Simulation summary

At the r²SCAN level, Ca4Ta6O19 (I23) shows a phonon entropy at 50 K of 67 J/(mol K), a phonon entropy at 100 K of 186 J/(mol K), a phonon entropy at 200 K of 423 J/(mol K), a phonon entropy at 298 K of 624 J/(mol K), a phonon entropy at 600 K of 1058 J/(mol K) and a phonon entropy at 1000 K of 1409 J/(mol K).
According to r²SCAN, monoclinic Be2La2O5 (C2/c, No. 15) has a phonon entropy at 50 K of 12.6 J/(mol K), a phonon entropy at 100 K of 44.1 J/(mol K), a phonon entropy at 200 K of 108.0 J/(mol K), a phonon entropy at 298 K of 164.7 J/(mol K), a phonon entropy at 600 K of 293.4 J/(mol K) and a phonon entropy at 1000 K of 401.4 J/(mol K).
At the r²SCAN+rVV10 level, monoclinic BiGaBa2O (P2_1/m, No. 11) shows a phonon entropy at 50 K of 39.5 J/(mol K), a phonon entropy at 100 K of 93.5 J/(mol K), a phonon entropy at 200 K of 164.5 J/(mol K), a phonon entropy at 298 K of 210.5 J/(mol K), a phonon entropy at 600 K of 295.0 J/(mol K) and a phonon entropy at 1000 K of 358.0 J/(mol K).
According to r²SCAN+U, monoclinic MnMgGe2O6 (C2/c, No. 15) has a phonon entropy at 50 K of 7 J/(mol K), a phonon entropy at 100 K of 37 J/(mol K), a phonon entropy at 200 K of 110 J/(mol K), a phonon entropy at 298 K of 175 J/(mol K), a phonon entropy at 600 K of 321 J/(mol K) and a phonon entropy at 1000 K of 441 J/(mol K).
According to r²SCAN, tetragonal Ba4GeP (P4/mmm, No. 123) has a phonon entropy at 50 K of 66.0 J/(mol K), a phonon entropy at 100 K of 144.0 J/(mol K), a phonon entropy at 200 K of 239.4 J/(mol K), a phonon entropy at 298 K of 297.6 J/(mol K), a phonon entropy at 600 K of 401.4 J/(mol K) and a phonon entropy at 1000 K of 477.6 J/(mol K).
At the r²SCAN+U level, rhombohedral RhNiF6 (R-3, No. 148) shows a phonon entropy at 50 K of 10.4 J/(mol K), a phonon entropy at 100 K of 42.4 J/(mol K), a phonon entropy at 200 K of 114.4 J/(mol K), a phonon entropy at 298 K of 173.6 J/(mol K), a phonon entropy at 600 K of 297.6 J/(mol K) and a phonon entropy at 1000 K of 396.0 J/(mol K).
At the r²SCAN level, trigonal GaKPH (P3m1, No. 156) shows a phonon entropy at 50 K of 12.0 J/(mol K), a phonon entropy at 100 K of 36.0 J/(mol K), a phonon entropy at 200 K of 74.8 J/(mol K), a phonon entropy at 298 K of 102.8 J/(mol K), a phonon entropy at 600 K of 160.4 J/(mol K) and a phonon entropy at 1000 K of 207.6 J/(mol K).
At the r²SCAN+U level, Ba4MnSb3O12 (Im-3m) shows a phonon entropy at 50 K of 38 J/(mol K), a phonon entropy at 100 K of 142 J/(mol K), a phonon entropy at 200 K of 348 J/(mol K), a phonon entropy at 298 K of 508 J/(mol K), a phonon entropy at 600 K of 828 J/(mol K) and a phonon entropy at 1000 K of 1076 J/(mol K).
At the r²SCAN+rVV10 level, tetragonal LaPS4 (I4_1/acd, No. 142) shows a phonon entropy at 50 K of 19.2 J/(mol K), a phonon entropy at 100 K of 56.4 J/(mol K), a phonon entropy at 200 K of 121.2 J/(mol K), a phonon entropy at 298 K of 169.8 J/(mol K), a phonon entropy at 600 K of 265.8 J/(mol K) and a phonon entropy at 1000 K of 340.2 J/(mol K).
According to r²SCAN, α-AgF2 has a phonon entropy at 50 K of 10.5 J/(mol K), a phonon entropy at 100 K of 30.9 J/(mol K), a phonon entropy at 200 K of 65.4 J/(mol K), a phonon entropy at 298 K of 90.9 J/(mol K), a phonon entropy at 600 K of 140.1 J/(mol K) and a phonon entropy at 1000 K of 177.6 J/(mol K).
At the r²SCAN level, Nd2MgRuO6 (P21/c) shows a phonon entropy at 50 K of 14 J/(mol K), a phonon entropy at 100 K of 50 J/(mol K), a phonon entropy at 200 K of 132 J/(mol K), a phonon entropy at 298 K of 204 J/(mol K), a phonon entropy at 600 K of 357 J/(mol K) and a phonon entropy at 1000 K of 479 J/(mol K).
According to r²SCAN, monoclinic MoLa2SiO8 (P2_1/c, No. 14) has a phonon entropy at 50 K of 20 J/(mol K), a phonon entropy at 100 K of 71 J/(mol K), a phonon entropy at 200 K of 169 J/(mol K), a phonon entropy at 298 K of 248 J/(mol K), a phonon entropy at 600 K of 422 J/(mol K) and a phonon entropy at 1000 K of 566 J/(mol K).